At the r²SCAN+rVV10 level, Tl3La2MnS6 (C2/m) shows a quadrupole coupling size (Mn) of 12.3 MHz and a highest NQR line (Mn) of 3.61 MHz.
At the r2SCAN level, Sc₂Rh₄GaSn (R3̄m) shows an electrons per atom (filled shells, Sc 3d) of 1.8, a band centre from the Fermi level (filled shells, Sc 3d) of -3.07 eV, an electrons per atom (filled shells, Rh 4d) of 8.4, a band centre from the Fermi level (filled shells, Rh 4d) of -3.08 eV, an electrons per atom (filled shells, Ga 4s) of 1.2 and a band centre from the Fermi level (filled shells, Ga 4s) of -7.59 eV.
At the MS2 level, calcite CaCO3 (R-3c) shows an energy of formation of -2.3 eV per atom. When it is measured, the formation enthalpy is -1207 kJ/mol (trigonal).
At the WC level, Cu3Au-type PtNi₃ ((111) biaxial strain, ε = -1%) shows a density of states within about 0.2 eV of the Fermi level of 1.603 states/eV per atom, a mean Fermi velocity of 2.567 10⁵ m/s, a spin polarisation near the Fermi level of -58.87 %, a largest spin moment on one atom of 0.691 μB, a magnetocrystalline anisotropy (positive for an easy axis) of -0.042 meV/atom and a magnetocrystalline anisotropy per volume (positive for an easy axis) of -0.579 MJ/m³.
According to r2SCAN, Mg₂PdF₈ (C2/m) (300 K) has a lattice thermal conductivity (a) of 5.3 W/(m K), a lattice thermal conductivity (b) of 7.5 W/(m K) and a lattice thermal conductivity (c) of 5.7 W/(m K).
At the r²SCAN+rVV10 with HSE06 band edges level, Mo(110) on Nb2O5(110) (B-type pentoxide structure) shows an electron barrier of 0.405 eV.
At the r²SCANh level, chalcopyrite BeSiN₂ (I4̄2d) ((110) biaxial strain, ε = -1%) shows a calculated band gap of 4.9 eV.
At the HSE06 level, the (101) surface of Al4C2SeS (I-4) (ending in half a plane of Se over Al, from the bulk band edges) shows a surface ionization energy of 6.4 eV.